When Mg2TaN3 [C2/c] is calculated with HSE06, the magnetic moment per formula unit is 0.00 μB.